Within r²SCAN, RuRh2Ge2 [P3m1] is found to have a volume of the conventional unit cell of 74.85 Å³ and a number of atoms in the cell of 5.
BaRh₂Si [R3̄m] was studied in DFT-LDA, where its volume of the conventional unit cell (hexagonal axes) equals 240.9 Å³ and its number of atoms in the cell equals 12.
Within HSE, Ba₂N₂Br [C2/c] is found to have a volume of the conventional unit cell of 502.5 Å³ and a number of atoms in the cell of 20.
V₆WPt [I4/mmm] was studied in r²SCAN, where its volume of the conventional unit cell equals 218.2 Å³ and its number of formula units Z equals 2.
Within r2SCAN+U, BaCoTeO₆ [C2] is found to have a volume of the conventional unit cell of 259.2 Å³ and a number of formula units Z of 2.
TiRe₇ [P2/m] was studied in SevenNet-0 (machine-learned potential), where its volume of the conventional unit cell equals 120.8 Å³, its number of formula units Z equals 1 and its volume per atom equals 15.10 Å³.
Within r²SCAN, Li₂BaPbO₄ [I4̄2m] is found to have a volume of the conventional unit cell of 232.5 Å³ and a number of atoms in the cell of 16.
Li2PbO2 [C2/c] was studied in MACE-MPA-0 (machine-learned potential), where its volume of the conventional unit cell equals 301.4 Å³ and its number of atoms in the cell equals 20.